DFT results

r2SCAN meta-GGA predicts that hexagonal Sc₆PtAl₂ (P-62m) has a conventional cell volume (9 atoms) of 194.1 Å³.
r2SCAN meta-GGA predicts that hexagonal YCuSn (P6₃mc) has a volume of the conventional unit cell (Z = 2) of 129.0 Å³.
GGA-PBE predicts that tetragonal InHfTaO₆ (P4₂nm) has a unit-cell volume (18 atoms) of 229.3 Å³.
r2SCAN meta-GGA predicts that inverse spinel MgFe₂O₄ (P4₁22) has a volume of the unit cell of 290.9 Å³ and a number of formula units Z of 4.
SevenNet-l3i5 (machine-learned potential) gives monoclinic Sr₄SiGe₃ (Cm) a volume of the unit cell of 465.3 Å³ and a number of formula units Z of 2.
PET-OMat-S (machine-learned potential) gives rhombohedral MnCo₃Si₄ (R3) a unit-cell volume (hexagonal axes) of 265.1 Å³, a number of formula units Z of 3 and a volume per atom of 11.05 Å³.
rev-vdW-DF2 gives monoclinic Zn₆MoWN₈ (Pm) a cell volume V of 199.1 Å³ and a number of atoms in the cell of 16.
r2SCAN meta-GGA gives trigonal TiVW₂C₄ (P-3m1) a volume of the conventional unit cell (Z = 1) of 79.12 Å³.
r²SCAN+rVV10 gives monoclinic SrBiO₂I (P2₁/m) a conventional cell volume of 246.2 Å³, a number of atoms in the cell of 10 and a volume per atom of 24.62 Å³.
GGA-PBEsol gives rhombohedral Cd₂Fe₃Si (R-3m) a volume of the unit cell (hexagonal axes) of 247.8 Å³, a number of formula units Z of 3 and a volume per atom of 13.77 Å³.
PET-OMAD-S (machine-learned potential) gives tetragonal BaAu₂AgGa (I-4m2) a conventional cell volume (10 atoms) of 230.4 Å³ and a volume per atom of 23.04 Å³.
PET-OMAD-S (machine-learned potential) predicts that trigonal MgYAu₂Zn₂ (P-3m1) has a volume of the unit cell (Z = 1) of 110.6 Å³.